Within r2SCAN meta-GGA, AuSc4GeC2 (P-6m2) is found to have a Sc 3d projected DOS at the Fermi level (states/eV per Sc atom) of 0.43, an Au 5d projected DOS at the Fermi level (states/eV per Au atom) of 0.023, a Ge 4s projected DOS at the Fermi level (states/eV per Ge atom) of 0.017, a Ge 4p projected DOS at the Fermi level (states/eV per Ge atom) of 0.30 and a C 2p projected DOS at the Fermi level (states/eV per C atom) of 0.052.

Sr2IrSi (R3m) was studied in r2SCAN+rVV10, where its Sr 4d projected DOS at the Fermi level (states/eV per Sr atom) equals 0.63, its Ir 5d projected DOS at the Fermi level (states/eV per Ir atom) equals 0.63 and its Si 3p projected DOS at the Fermi level (states/eV per Si atom) equals 0.74.

Ag7Sr3Sb4 (C2/m) was studied in r2SCAN meta-GGA, where its Sr 4d projected DOS at the Fermi level (states/eV per Sr atom) equals 0.14, its Ag 4d projected DOS at the Fermi level (states/eV per Ag atom) equals 0.023, its Sb 5s projected DOS at the Fermi level (states/eV per Sb atom) equals 0.008 and its Sb 5p projected DOS at the Fermi level (states/eV per Sb atom) equals 0.18.

Within r2SCAN meta-GGA, Ir2Ni2Y2P3 (I-4m2) is found to have an Y 4d projected DOS at the Fermi level (states/eV per Y atom) of 0.58, a Ni 3d projected DOS at the Fermi level (states/eV per Ni atom) of 0.52, an Ir 5d projected DOS at the Fermi level (states/eV per Ir atom) of 0.26 and a P 3p projected DOS at the Fermi level (states/eV per P atom) of 0.22.

La2SrSi6 (P6/mmm) was studied in r2SCAN meta-GGA, where its Sr 4d projected DOS at the Fermi level (states/eV per Sr atom) equals 0.37, its La 5d projected DOS at the Fermi level (states/eV per La atom) equals 0.57, its La 4f projected DOS at the Fermi level (states/eV per La atom) equals 0.23 and its Si 3p projected DOS at the Fermi level (states/eV per Si atom) equals 0.36.

Sn2MgAgTe4 (P2/m) was studied in r2SCAN+rVV10, where its Ag 4d projected DOS at the Fermi level (states/eV per Ag atom) equals 0.066, its Sn 5s projected DOS at the Fermi level (states/eV per Sn atom) equals 0.16, its Sn 5p projected DOS at the Fermi level (states/eV per Sn atom) equals 0.054, its Te 5s projected DOS at the Fermi level (states/eV per Te atom) equals 0.007 and its Te 5p projected DOS at the Fermi level (states/eV per Te atom) equals 0.24.

Within r2SCAN meta-GGA, TiMnRuGe (I-4m2) is found to have a Ti 3d projected DOS at the Fermi level (states/eV per Ti atom) of 0.37, a Mn 3d projected DOS at the Fermi level (states/eV per Mn atom) of 0.47, a Ru 4d projected DOS at the Fermi level (states/eV per Ru atom) of 0.20, a Ge 4s projected DOS at the Fermi level (states/eV per Ge atom) of 0.011 and a Ge 4p projected DOS at the Fermi level (states/eV per Ge atom) of 0.043.